DFT results

With r2SCAN+rVV10, we obtain for amorphous Hf74Sr26 oxide (remark: a learned potential made the glass) a glass-limit thermal conductivity at 300 K from Cahill's formula of 0.82 W/m-K, a Cahill-Pohl minimum thermal conductivity at high temperature of 0.89 W/m-K, a longitudinal sound speed c$_L$ of 4.48 km/s and a transverse speed of sound of 2.35 km/s.
Calculations on amorphous Ti56Ta44 oxide with r2SCAN+rVV10 (remark: a learned potential made the glass) yield a glass-limit thermal conductivity at 300 K from Cahill's formula of 0.96 W/m-K, a Cahill-Pohl minimum thermal conductivity at high temperature of 1.1 W/m-K, a longitudinal sound speed c$_L$ of 4.93 km/s and a transverse speed of sound of 2.66 km/s.
Calculations on amorphous Al–Si–Ba–O–N (17.1 at.% Al, 13.4 at.% Si, 11.3 at.% Ba, 47.1 at.% O and 11.1 at.% N) with r2SCAN+rVV10 (remark: a learned potential made the glass) yield a glass-limit thermal conductivity at 300 K from Cahill's formula of 0.93 W/m-K, a Cahill-Pohl minimum thermal conductivity at high temperature of 1.0 W/m-K, a longitudinal sound speed c$_L$ of 5.32 km/s and a transverse speed of sound of 2.97 km/s.
Calculations on amorphous In–Mg–Zn–O (26.5 at.% In, 8.7 at.% Mg, 8.2 at.% Zn and 56.6 at.% O) with r2SCAN+rVV10 (remark: a learned potential made the glass) yield a glass-limit thermal conductivity at 300 K from Cahill's formula of 0.94 W/m-K, a Cahill-Pohl minimum thermal conductivity at high temperature of 1.1 W/m-K, a longitudinal sound speed c$_L$ of 5.21 km/s and a transverse speed of sound of 2.63 km/s.
With r2SCAN+rVV10, we obtain for amorphous GePSeS (atomic ratio Ge:P:Se:S = 23:7:39:31) (remark: a learned potential made the glass; its conductivities tend to be high) a glass-limit thermal conductivity at 300 K from Cahill's formula of 0.28 W/m-K, a Cahill-Pohl minimum thermal conductivity at high temperature of 0.28 W/m-K, a longitudinal sound speed c$_L$ of 2.29 km/s and a transverse speed of sound of 1.24 km/s.
Calculations on amorphous La–Mg–Sr–O–N (33.9 at.% La, 5.1 at.% Mg, 3.4 at.% Sr, 54.2 at.% O and 3.5 at.% N) with r2SCAN+rVV10 (remark: a learned potential made the glass) yield a glass-limit thermal conductivity at 300 K from Cahill's formula of 0.68 W/m-K, a Cahill-Pohl minimum thermal conductivity at high temperature of 0.73 W/m-K, a longitudinal sound speed c$_L$ of 4.32 km/s and a transverse speed of sound of 2.20 km/s.
Calculations on amorphous Ge24As7Se40Te29 with r2SCAN+rVV10 (remark: a learned potential made the glass; its conductivities tend to be high) yield a glass-limit thermal conductivity at 300 K from Cahill's formula of 0.25 W/m-K, a Cahill-Pohl minimum thermal conductivity at high temperature of 0.25 W/m-K, a longitudinal sound speed c$_L$ of 2.19 km/s and a transverse speed of sound of 1.20 km/s.
Calculations on amorphous Si–Zr–La–O (27.9 at.% Si, 4 at.% Zr, 1.7 at.% La and 66.4 at.% O) with r2SCAN+rVV10 (remark: a learned potential made the glass) yield a glass-limit thermal conductivity at 300 K from Cahill's formula of 0.94 W/m-K, a Cahill-Pohl minimum thermal conductivity at high temperature of 1.0 W/m-K, a longitudinal sound speed c$_L$ of 5.19 km/s and a transverse speed of sound of 3.05 km/s.
With r2SCAN+rVV10, we obtain for amorphous SnGeTeSe (atomic ratio Sn:Ge:Te:Se = 11:32:28:29) (remark: a learned potential made the glass; its conductivities tend to be high) a glass-limit thermal conductivity at 300 K from Cahill's formula of 0.30 W/m-K, a Cahill-Pohl minimum thermal conductivity at high temperature of 0.31 W/m-K, a longitudinal sound speed c$_L$ of 2.53 km/s and a transverse speed of sound of 1.41 km/s.
With r2SCAN+rVV10, we obtain for amorphous BC:H (11 at.% B, 49 at.% C and 40 at.% H, density 1.410 g/cm³) (remark: a learned potential made the glass) a glass-limit thermal conductivity at 300 K from Cahill's formula of 1.4 W/m-K, a Cahill-Pohl minimum thermal conductivity at high temperature of 1.8 W/m-K, a longitudinal sound speed c$_L$ of 6.47 km/s and a transverse speed of sound of 3.58 km/s.
Calculations on amorphous In–Sn–O (22.2 at.% In, 14.8 at.% Sn and 63 at.% O) with r2SCAN+rVV10 (remark: a learned potential made the glass) yield a glass-limit thermal conductivity at 300 K from Cahill's formula of 0.93 W/m-K, a Cahill-Pohl minimum thermal conductivity at high temperature of 1.0 W/m-K, a longitudinal sound speed c$_L$ of 5.14 km/s and a transverse speed of sound of 2.59 km/s.
With r2SCAN+rVV10, we obtain for amorphous Sn–Zn–Ge–O (23.3 at.% Sn, 9.1 at.% Zn, 4 at.% Ge and 63.6 at.% O) (remark: a learned potential made the glass) a glass-limit thermal conductivity at 300 K from Cahill's formula of 0.97 W/m-K, a Cahill-Pohl minimum thermal conductivity at high temperature of 1.1 W/m-K, a longitudinal sound speed c$_L$ of 5.14 km/s and a transverse speed of sound of 2.68 km/s.
Calculations on amorphous In68Sn26W6 oxide with r2SCAN+rVV10 (remark: a learned potential made the glass) yield a glass-limit thermal conductivity at 300 K from Cahill's formula of 0.88 W/m-K, a Cahill-Pohl minimum thermal conductivity at high temperature of 0.97 W/m-K, a longitudinal sound speed c$_L$ of 4.85 km/s and a transverse speed of sound of 2.43 km/s.
With r2SCAN+rVV10, we obtain for amorphous GeTeSe (atomic ratio Ge:Te:Se = 17:35:48) (remark: a learned potential made the glass; its conductivities tend to be high) a glass-limit thermal conductivity at 300 K from Cahill's formula of 0.24 W/m-K, a Cahill-Pohl minimum thermal conductivity at high temperature of 0.24 W/m-K, a longitudinal sound speed c$_L$ of 2.14 km/s and a transverse speed of sound of 1.15 km/s.
Calculations on amorphous SiC$_{2.346}$N$_{0.5}$ (density 2.732 g/cm³) with r2SCAN+rVV10 (remark: a learned potential made the glass) yield a glass-limit thermal conductivity at 300 K from Cahill's formula of 1.7 W/m-K, a Cahill-Pohl minimum thermal conductivity at high temperature of 2.8 W/m-K, a longitudinal sound speed c$_L$ of 10.9 km/s and a transverse speed of sound of 6.30 km/s.